Calculated properties

[HSE12s] La₃YO (#221), 0.5 GPa: lowest optical phonon at the zone centre (negative if imaginary) = 97.85 cm⁻¹
[optB88-vdW] Mg5Pd (P-62m): lowest optical phonon at the zone centre (negative if imaginary) = 88.39 cm⁻¹
[r²SCAN] PdGe (P213): lowest optical phonon at the zone centre (negative if imaginary) = 62.06 cm⁻¹
[HSE06] TlHHfF₆ (#1): lowest optical phonon at the zone centre (negative if imaginary) = 31.31 cm⁻¹
[PBEsol] BaGeO₃ (barium metagermanate) (#148), biaxially strained by +1% in the (11-20) plane, cell otherwise fixed: lowest optical phonon at the zone centre (negative if imaginary) = 87.14 cm⁻¹, mean electronic relative permittivity = 4.218, long-wavelength refractive index (mean over directions) = 2.054; vs experimental value: unstrained BaGeO3 (hexagonal): refractive index 1.678 (at 589 nm, least principal value)
[r²SCAN] Ca₂N₂S (#15), uniaxial [010] strain of -0.8%: lowest optical phonon at the zone centre (negative if imaginary) = 92.47 cm⁻¹
[r²SCAN] Ga₃BNAs₃ (#25): lowest optical phonon at the zone centre (negative if imaginary) = 70.37 cm⁻¹
[PET-MAD-S 1.6 (machine-learned potential)] VGeP (#129): lowest optical phonon at the zone centre (negative if imaginary) = 124.6 cm⁻¹
[r²SCAN] Mg₅ZnSe₂Te₄ (#156): lowest optical phonon at the zone centre (negative if imaginary) = 24.72 cm⁻¹
[SevenNet-l3i5 (machine-learned potential)] AlGa2NAs2 (Imm2), +2.25% uniaxial strain along [100]: lowest optical phonon at the zone centre (negative if imaginary) = 69.77 cm⁻¹
[HSE06] VAu (#51): lowest optical phonon at the zone centre (negative if imaginary) = 67.59 cm⁻¹
[PET-OMAD-S+D3(BJ) (machine-learned potential)] Mg₂Al₂Te₄Se (#164), uniaxial [1-100] strain of -0.5%: lowest optical phonon at the zone centre (negative if imaginary) = 29.94 cm⁻¹